r2SCAN predicts that Ti2PdPt (space group P4/mmm) has a formation energy relative to the convex hull of 33 meV atom⁻¹, an E_coh of 5.56 eV atom⁻¹, a total density of states (TDOS) at EF of 0.70 per eV per atom, a Sommerfeld constant without mass enhancement of 6.56 mJ/(mol K²), a mass density of 10.7 g cm⁻³ and a formation enthalpy with spin-orbit coupling of -0.765 eV atom⁻¹.
PBEsol+DMFT gives CoPt3 (space group Pm-3m) (+1.5% uniaxial strain along [110]) a γ of 87.48 mJ/(mol K²).
PBEsol+DMFT gives tetragonal IrNiO4 (space group I41md) a γ of 16.710 mJ/(mol K²).
r2SCAN gives Ti4Pd3Al2 (space group C2/m) a formation energy relative to the convex hull of 14 meV atom⁻¹, an E_coh of 4.84 eV atom⁻¹, a total density of states (TDOS) at EF of 0.60 per eV per atom, a Sommerfeld constant without mass enhancement of 12.69 mJ/(mol K²) and a mass density of 6.73 g cm⁻³.
PET-MAD, harmonic, on a structure that the potential relaxed and DFT didn't predicts that orthorhombic LaRhB (space group Cmmm) has a first phononic band gap edge ratio from a machine-learned interatomic potential (upper/lower, 1 when there is no gap) of 1.02, a ZPE (MLIP) of 47.3 meV atom⁻¹ and a vibrational entropy at 298 K by a learned potential of 104.1 J/(mol K).
r2SCAN+U gives LaNiF5 (space group C2/c) a constant-volume heat capacity (Cv, 50 K) of 37.8 J/(mol K), a constant-volume heat capacity (Cv, 100 K) of 84.0 J/(mol K), a constant-volume heat capacity (Cv, 200 K) of 133.7 J/(mol K), a constant-volume heat capacity (Cv, 298 K) of 153.3 J/(mol K), a constant-volume heat capacity (Cv, 600 K) of 168.7 J/(mol K) and a constant-volume heat capacity (Cv, 1000 K) of 172.2 J/(mol K).
r2SCAN predicts that monoclinic YMg2Au8 (space group C2/m) has a formation energy relative to the convex hull of 29 meV atom⁻¹, an E_coh of 3.70 eV atom⁻¹, a total density of states (TDOS) at EF of 0.26 per eV per atom, a Sommerfeld constant without mass enhancement of 6.6 mJ/(mol K²), a mass density of 14.17 g cm⁻³ and a formation enthalpy with spin-orbit coupling of -0.531 eV atom⁻¹.
r2SCAN+rVV10 predicts that amorphous Ta52Ti21Ge20Hf7 oxide (remark: a learned potential made the glass) has a vibrational contribution to the entropy at 300 K of 2.33 k_B per atom and an E_ZPE of 73.9 meV atom⁻¹.
r2SCAN gives cubic perovskite CsCdF3 (space group Pm-3m) a vib. entropy (50 K) of 22.5 J/(mol K), a vib. entropy (100 K) of 65.5 J/(mol K), a vib. entropy (200 K) of 131.0 J/(mol K), a vib. entropy (298 K) of 175.5 J/(mol K), a vib. entropy (600 K) of 259.5 J/(mol K) and a vib. entropy (1000 K) of 322.0 J/(mol K).
r2SCAN predicts that monoclinic Ca2Pt2Ag (space group C2/c) has a formation energy relative to the convex hull of 30 meV atom⁻¹, an E_coh of 4.47 eV atom⁻¹, a total density of states (TDOS) at EF of 0.29 per eV per atom, a Sommerfeld constant without mass enhancement of 3.40 mJ/(mol K²), a mass density of 8.94 g cm⁻³ and a formation enthalpy with spin-orbit coupling of -0.755 eV atom⁻¹.
r2SCAN predicts that γ-Y2Si2O7 (space group P21/c) has a constant-volume heat capacity (Cv, 50 K) of 25 J/(mol K), a constant-volume heat capacity (Cv, 100 K) of 74 J/(mol K), a constant-volume heat capacity (Cv, 200 K) of 145 J/(mol K), a constant-volume heat capacity (Cv, 298 K) of 187 J/(mol K), a constant-volume heat capacity (Cv, 600 K) of 242 J/(mol K) and a constant-volume heat capacity (Cv, 1000 K) of 262 J/(mol K).
PBEsol+DMFT predicts that the (010) surface of ZrCoSi (space group P21/m) (5.7 Å film) has a γ of 7.056 mJ/(mol K²).
PBEsol+DMFT predicts that trigonal ScTiN (space group P3m1) has a γ of 5.880 mJ/(mol K²).
r2SCAN gives L21 Ni2TaAl a vib. entropy (50 K) of 14.0 J/(mol K), a vib. entropy (100 K) of 45.6 J/(mol K), a vib. entropy (200 K) of 97.6 J/(mol K), a vib. entropy (298 K) of 133.6 J/(mol K), a vib. entropy (600 K) of 200.8 J/(mol K) and a vib. entropy (1000 K) of 251.2 J/(mol K).
r2SCAN predicts that ScCu9In2 (space group R-3m) has a formation energy relative to the convex hull of 56 meV atom⁻¹, an E_coh of 3.76 eV atom⁻¹, a total density of states (TDOS) at EF of 0.46 per eV per atom, a Sommerfeld constant without mass enhancement of 13.1 mJ/(mol K²) and a mass density of 8.32 g cm⁻³.
r2SCAN predicts that Au2Al in which Ni and Ga respectively replace 3 of 16 Au and 2 of 8 Al atoms (remark: it fails the test of stability) has a volume change on formation from the elements of -4.95 %, a formation enthalpy of -0.282 eV/atom and an energy above competing phases of 0.054 eV/atom.
r2SCAN+U gives rhombohedral Na3NiSn3O8 (space group R-3m) a formation energy relative to the convex hull of 139 meV atom⁻¹, a total density of states (TDOS) at EF of 0.08 per eV per atom, a Sommerfeld constant without mass enhancement of 2.7 mJ/(mol K²), a mass density of 5.27 g cm⁻³ and a formation enthalpy with spin-orbit coupling of -1.728 eV atom⁻¹.
r2SCAN+rVV10 predicts that monoclinic CrAsSe4 (space group C2/m) has a vib. entropy (50 K) of 25.8 J/(mol K), a vib. entropy (100 K) of 77.4 J/(mol K), a vib. entropy (200 K) of 160.8 J/(mol K), a vib. entropy (298 K) of 216.0 J/(mol K), a vib. entropy (600 K) of 318.0 J/(mol K) and a vib. entropy (1000 K) of 393.6 J/(mol K).
PBEsol gives hexagonal WAl (space group P-6m2) a S(298.15 K) of 59.56 J/(mol K).
r2SCAN gives orthorhombic Sc5HfNi6 (space group Immm) a formation energy relative to the convex hull of 9 meV atom⁻¹, an E_coh of 5.00 eV atom⁻¹, a total density of states (TDOS) at EF of 0.73 per eV per atom, a Sommerfeld constant without mass enhancement of 20.5 mJ/(mol K²), a mass density of 6.68 g cm⁻³ and a formation enthalpy with spin-orbit coupling of -0.464 eV atom⁻¹.
r2SCAN gives orthorhombic Ag4AuZn2 (space group Pbam) a formation energy relative to the convex hull of 71 meV atom⁻¹, an E_coh of 2.57 eV atom⁻¹, a total density of states (TDOS) at EF of 0.28 per eV per atom, a Sommerfeld constant without mass enhancement of 4.69 mJ/(mol K²), a mass density of 10.67 g cm⁻³ and a formation enthalpy with spin-orbit coupling of -0.021 eV atom⁻¹.
r2SCAN gives orthorhombic Ba2Zn5Sn (space group Cmcm) a formation energy relative to the convex hull of 114 meV atom⁻¹, an E_coh of 2.13 eV atom⁻¹, a total density of states (TDOS) at EF of 0.59 per eV per atom, a Sommerfeld constant without mass enhancement of 11.12 mJ/(mol K²), a mass density of 6.00 g cm⁻³ and a formation enthalpy with spin-orbit coupling of -0.296 eV atom⁻¹.
r2SCAN gives orthorhombic Ti3VC4 (space group Cmmm) a heat capacity at constant pressure (T = 300 K) of 141.6 J/(mol K), a mass-specific heat capacity at 300 K of 0.584 J/g·K and a molar electronic heat capacity Ce of 1.6 J/(mol K).
r2SCAN+rVV10 predicts that monoclinic Y5BiTe5 (space group C2/m) has a formation energy relative to the convex hull of 8 meV atom⁻¹, an E_coh of 4.91 eV atom⁻¹, a total density of states (TDOS) at EF of 0.33 per eV per atom, a Sommerfeld constant without mass enhancement of 8.6 mJ/(mol K²), a mass density of 6.16 g cm⁻³ and a formation enthalpy with spin-orbit coupling of -1.557 eV atom⁻¹.